r2SCAN+rVV10 gives PtAg6Cl12 [R-3, No. 148] a DOS at the Fermi level of 0.45 per eV per atom.

r2SCAN gives Cu3CrS4 [I-42m] a DOS at the Fermi level of 0.45 per eV per atom.

r2SCAN predicts that MgInSn$_4$ [P2$_1$/c, No. 14] has a DOS at the Fermi level of 0.46 per eV per atom.

r2SCAN predicts that Mn3VS8 [P63mc] has a DOS at the Fermi level of 0.33 per eV per atom.

r2SCAN gives La$_3$Ag$_2$Al$_4$ [C2/m, No. 12] a DOS at the Fermi level of 0.60 per eV per atom.

r2SCAN gives Cr$_5$B$_2$P [I4/mcm, No. 140] a DOS at the Fermi level of 0.65 per eV per atom.

r2SCAN gives Ba$_2$AgAu$_3$Ge$_4$ [P-4m2, No. 115] a DOS at the Fermi level of 0.40 per eV per atom.

r2SCAN gives Ca$_2$Rh$_{12}$Si$_7$ [P-3, No. 147] a DOS at the Fermi level of 0.42 per eV per atom.

r2SCAN gives La$_2$Pd$_4$CuAs$_3$ [P-4m2, No. 115] a DOS at the Fermi level of 0.36 per eV per atom.

r2SCAN+rVV10 predicts that CsRb2TcBr8 [P2/m] has a DOS at the Fermi level of 0.001 per eV per atom.

r2SCAN+U gives quadruple perovskite CeCu3Cr4O12 a DOS at the Fermi level of 0.12 per eV per atom.

r2SCAN gives ZnMn$_{10}$N$_8$ [C2/m, No. 12] a DOS at the Fermi level of 0.35 per eV per atom.

r2SCAN gives HfRhPd2 [P4/mmm] a DOS at the Fermi level of 0.73 per eV per atom.

r2SCAN predicts that Li$_2$Sr$_3$Tl [P-3m1, No. 164] has a DOS at the Fermi level of 0.72 per eV per atom.

r2SCAN predicts that LaY$_5$P$_6$ [C2/m, No. 12] has a DOS at the Fermi level of 0.067 per eV per atom.

r2SCAN gives Sc$_2$Ti$_4$Ga$_3$N$_3$ [C2/c, No. 15] a DOS at the Fermi level of 0.37 per eV per atom.